Computed values

formula	space group	theory	result
black P$_2$Zn	-	r²SCAN	cell volume V (24 atoms) 470.6 Å³
cubic perovskite CaH$_3$Pd	-	SevenNet-l3i5 (machine-learned potential)	conventional cell volume 51.77 Å³; number of atoms in the cell 5
Ca2CoH6	Fm-3m	r²SCAN	volume of the conventional unit cell (Z = 4) 339.1 Å³
In$_2$N$_5$Y$_3$	R$\bar{3}$m	GGA-PBE	unit cell volume (hexagonal axes) 420.8 Å³; number of formula units Z 3
zinc-blende MgSe	F-43m	vdW-DF	unit cell volume (8 atoms) 225.5 Å³
Ba$_3$Hg$_2$O	Cmcm	r2SCAN+rVV10	volume of the unit cell (24 atoms) 813.1 Å³
AgLaMoO$_8$W	I$\bar{4}$	r²SCAN	unit cell volume (24 atoms) 335.9 Å³
Ta2W3	C2/m	GGA-PBEsol	cell volume (10 atoms) 163.5 Å³; volume per atom 16.35 Å³
SrPdRuGe2	I-4m2	r²SCAN	volume of the unit cell (10 atoms) 193.9 Å³; volume per atom 19.39 Å³
As$_2$BaCrCu	I$\bar{4}$m2	r²SCAN	cell volume V (Z = 2) 220.9 Å³; volume per atom 22.09 Å³
CaPbSn2Te4	Cmmm	HSE	conventional cell volume 528.1 Å³; number of atoms in the cell 16; volume per atom 33.01 Å³
AlCTi$_2$	R3m	PET-OMat-S (machine-learned potential)	unit cell volume (hexagonal axes, 12 atoms) 167.8 Å³
CaGe$_4$O$_9$	C2	vdW-DF3-opt1	unit cell volume (Z = 2) 337.8 Å³
AgBiP$_2$Se$_6$	R$\bar{3}$	r2SCAN+D3(BJ)	volume of the conventional unit cell (hexagonal axes) 1533 Å³; number of formula units Z 6
BaPd$_2$SbSn	P2$_1$/m	r²SCAN	volume of the conventional unit cell 243.5 Å³; number of formula units Z 2
InIO5	C2/c	HSE06+D3	unit cell volume (28 atoms) 337.7 Å³; volume per atom 12.06 Å³